DFT results

[r2SCAN] LiSr3SbO6 [R-3c, No. 167]: mean electron mass = 0.43 m_e
[rev-vdW-DF2] ZrSn2PtS8 [P3m1]: mean electron mass = 0.60 m_e